Formula, Space group, Functional, Remark, Magnetic moment [μB/formula unit]
AlNiCo2, P4/mmm, r2SCAN+SOC, other calculations of this phase find no net moment, 3.11
TlTiS2, P-3m1, r²SCAN, -, 0.00